Simulation summary

[DFT (LDA)] body-centered cubic V: cell volume (2 atoms) = 25.05 Å³